Simulation summary

RbLiCl2 in Cmcm, orthorhombic | r2SCAN and r2SCAN+rVV10 | electronic permittivity 2.42 | ionic permittivity 5.31 | refractive index 1.55 | birefringence 0.005 | reflectance below the gap 0.047 | electronic polarisability 7.97 Å³ per formula unit
Cd3Zn4Se7 in R3m, rhombohedral, biaxial ε∥ = +1%, (0001) plane | DFT-r2SCAN | lowest optical phonon at the zone centre (negative if imaginary) 21.55 cm⁻¹
Sr2MgAsP in Cmc21 | r2SCAN+rVV10 shifted to the HSE06 gap | refractive index at long wavelengths 2.70 | electronic permittivity 7.30 | refractive index at 589 nm 3.16 | birefringence at long wavelengths 0.044 | birefringence at 589 nm 0.159 | onset of direct absorption at 1 per μm 1.99 eV
NaTlGa2Cl8 in R-3, rhombohedral | r2SCAN+rVV10 | electrons per atom (filled shells, Cl 3p) 5.4 | band centre from the valence band top (filled shells, Cl 3p) -1.19 eV
Ca2RhF8 in C2/m, monoclinic | DFT-r2SCAN | mean Bader charge (Ca) 1.71 e | mean Bader charge (Rh) 2.05 e | mean Bader charge (F) -0.68 e
Sr2CaP2 in Cmc2_1, orthorhombic, T = 300 K | r2SCAN+rVV10 | lattice thermal conductivity 2.0 W/(m K) | isotopically pure lattice thermal conductivity 2.0 W/(m K) | lattice thermal conductivity in 100 nm grains 1.4 W/(m K) | lattice thermal diffusivity 1.5 mm²/s | isochoric heat capacity 1.31 MJ/(m³ K) | heat capacity weighted anharmonic linewidth percent of frequency 2.3
amorphous Ta0.5Si0.43Ti0.07O2.25 | r2SCAN+rVV10 (remark: a learned potential made the glass) | Cahill-Pohl minimum thermal conductivity at 300 K 0.82 W/(m K) | Cahill-Pohl minimum thermal conductivity at high temperature 0.88 W/(m K) | longitudinal speed of sound 4.24 km/s | transverse speed of sound 2.51 km/s
SrZnHf2N4 in Cmcm, orthorhombic | DFT-r2SCAN | volume 13.0 Å³ per atom